Simulation summary

When YTaN2O in Pmc21 is calculated with WC, the unit cell volume (10 atoms) is 124.5 Å³.